Computed values

In(101) on HfSiO4(101) (zircon structure)
functional: r²SCAN+rVV10
remark: this method failed a lab check: a work of adhesion's change between two substrates
work of separation: 0.91 J m-2
work of adhesion (limited to the metal's work of cohesion): 0.91 J m-2

orthorhombic Ba2TaO3N (Cmcm), valence-band holes
functional: r²SCAN with spin–orbit coupling
thermoelectric power at 300 K and a carrier density of 1e+18 cm⁻³: 529 μV K⁻¹
thermoelectric power at 300 K and a carrier density of 1e+19 cm⁻³: 331 μV K⁻¹
thermoelectric power at 300 K and a carrier density of 1e+20 cm⁻³: 136 μV K⁻¹
thermoelectric power at 300 K and a carrier density of 1e+21 cm⁻³: 20 μV K⁻¹

alpha-potassium hydrogen difluoride (I4/mcm)
functional: HISS
theoretical bandgap: 10.54 eV

monoclinic Sr2SnGaSi (strontium tin gallium silicide) (Pm)
functional: DFT (r2SCAN)
remark: without LO-TO splitting
highest-frequency Γ mode without LO–TO splitting: 347 cm^-1

V (110) on B-type pentoxide-structured Ta2O5 (100)
functional: r²SCAN+rVV10
interface spacing: 1.20 Å

monoclinic Pr3AsS5Cl2 (Cc), (010) face, terminated by 2 Cl, with 3 Pr, As and 2 S beneath, from the bulk band edges
functional: DFT (r2SCAN)
remark: 4f levels left out
surface electron affinity χ: 3.26 eV

AuCrS2 (R-3m)
functional: GW (G₀W₀@r²SCAN)
QP weight at the VBM: 0.76
Z(CBM): 0.71

Au7Cu (Fm-3m)
functional: hybrid DFT (HSE06)
volume: 17.0 A^3/atom

SrAu2In2 (Pnma)
functional: DFT (r2SCAN)
K0: 64 GPa

monoclinic gadolinium oxyorthosilicate (C2/c)
functional: r²SCAN shifted to the HSE06 gap
b-axis refractive index at 589 nm: 1.83
refractive index n for 589 nm light polarised nearly normal to the b–c plane: 1.83
RI at 589 nm (5° from the c axis): 1.85
experiment: Gd2SiO5 (P21/c): refractive index 1.85 (298 K, Ce-activated)

monoclinic Co-Pt-Ni compound CoPt2Ni8 (C2/m)
functional: SevenNet-0 (machine-learned potential)
K0: 279 GPa

tetragonal AgSnSeF (P4/nmm), valence-band holes
functional: r²SCAN with spin–orbit coupling
remark: The undoped crystal's own electrons and holes change the coefficient by 10 μV/K or more up to 10¹⁸ per cm³ at 900 K, and the second set's often at heavier doping and lower temperature too. Those values hang on the gap, and on giving electrons and holes the same relaxation time. r2SCAN usually makes a gap too narrow. HSE06 gives these bands a gap of 1.60 eV
thermoelectric power at 600 K and a carrier density of 1e+18 cm⁻³: 710 μV K⁻¹
thermoelectric power at 600 K and a carrier density of 1e+19 cm⁻³: 511 μV K⁻¹
thermoelectric power at 600 K and a carrier density of 1e+20 cm⁻³: 313 μV K⁻¹
thermoelectric power at 600 K and a carrier density of 1e+21 cm⁻³: 118 μV K⁻¹

Y6Pd2Au (Immm)
functional: DFT (r2SCAN)
ε2^inter(3 eV): 7.2
ε2^inter(5 eV): 6.5

hexagonal Zr-Al compound Zr4Al3 (P6/mmm)
functional: DFT (r2SCAN)
ε2^inter(3 eV): 12
ε2^inter(5 eV): 12

hexagonal Ni2Mo3O8 (nickel molybdenum oxide) (P6_3mc)
functional: r²SCAN+U
net magnetic moment μ: 0.31 Bohr magnetons per atom

Cs3Hg2PdF9 (P-3m1)
functional: DFT (r2SCAN)
unsigned on-site spin magnetic moment (Pd, w/ SOC): 1.34 μ_B

trigonal TlCuOsBr6 (thallium copper osmium bromide) (P312)
functional: r²SCAN+rVV10
dNN(Os–Br): 2.49 Å
dNN(Cu–Br): 2.59 Å
dNN(Tl–Br): 3.21 Å

Mg2ZnBi2 (P3m1)
functional: DFT (r2SCAN)
DOS near EF (about ±0.2 eV): 0.106 states/eV per atom

La2SiO4Se (Pbcm), at 600 K
functional: DFT (r2SCAN)
κL,a: 1.1 W m-1 K-1
b-axis lattice thermal conductivity: 1.5 W m-1 K-1
c-axis phonon thermal conductivity kph: 1.3 W m-1 K-1

cubic Nb6AlTe (niobium aluminum telluride) (Pm-3)
functional: DFT (r2SCAN)
unscreened plasma energy ħω_pl: 2.9 eV
⟨v_F²⟩^(1/2): 0.20 ×10⁶ m/s
logarithmic average phonon frequency ω_log: 19 meV
root-mean-square phonon energy ħω_2 weighted by electron–phonon coupling: 20 meV
electron-phonon coupling constant λ times mean square phonon energy: 630 meV²
energy below which phonons contribute 50% of the EPC constant λ: 19 meV

orthorhombic Ti-Ru-Al compound Ti5Ru6Al (Immm), 99Ru Mössbauer parameters
functional: DFT (r2SCAN)
average isomer shift relative to Ru metal: -0.06 mm/s

tetragonal Ca5Bi3F (calcium bismuth fluoride) (I4/mcm)
functional: r²SCAN and r²SCAN+rVV10
static k value: 23.6

SrPbH2O2ClBr (P3m1), 2 + 2 superlattice
functional: HSE06+BSE
50th-percentile optical transition energy: 6.658 eV

monoclinic Sr2Ni2ZrS5 (strontium nickel zirconium sulfide) (C2/m)
functional: DFT (r2SCAN)
K0: 63 GPa